{"formula": "CdAs2", "sg": "I4122", "xc": "DFT-r2SCAN", "Frohlich mass (hole) [m_e]": 0.22, "Frohlich mass (electron) [m_e]": 0.26}
{"formula": "ordered Ge0.5Si0.5O2", "sg": "P3121", "xc": "DFT-r2SCAN", "Frohlich mass (hole) [m_e]": 8.1, "Frohlich mass (electron) [m_e]": 0.49}
{"formula": "ordered LiTa0.75Nb0.25O3", "sg": "R3", "xc": "DFT-r2SCAN", "Frohlich mass (hole) [m_e]": 4.1, "Frohlich mass (electron) [m_e]": 2.0}
{"formula": "KNdPdO3", "sg": "C2/m", "xc": "DFT-r2SCAN", "Frohlich mass (hole) [m_e]": 5.8, "Frohlich mass (electron) [m_e]": 1.1}
{"formula": "ilmenite-type MgGeO3", "sg": "R-3", "xc": "DFT-r2SCAN", "Frohlich mass (hole) [m_e]": 4.0, "Frohlich mass (electron) [m_e]": 0.36}
{"formula": "AgCdGaTe3", "sg": "Cm", "xc": "DFT-r2SCAN", "Frohlich mass (hole) [m_e]": 0.34, "Frohlich mass (electron) [m_e]": 0.072}
{"formula": "IrAsP", "sg": "P21/c", "xc": "DFT-r2SCAN", "Frohlich mass (hole) [m_e]": 0.39, "Frohlich mass (electron) [m_e]": 1.1}